Computed values

PET-OMat-S (machine-learned potential) run on BaZn2Si in Pmmn finished: conventional cell volume = 184.5 Å³, number of formula units Z = 2
DFT-PBEsol run on SnGe₂Si in I4̄2d finished: conventional cell volume (16 atoms) = 392.2 Å³, volume per atom = 24.51 Å³
DFT (r2SCAN) run on Li₅ScO₄ in P2/m finished: conventional cell volume (10 atoms) = 87.40 Å³, volume per atom = 8.740 Å³
DFT (r2SCAN) run on AuScGeO₅ in P1̄ finished: conventional cell volume (Z = 2) = 183.0 Å³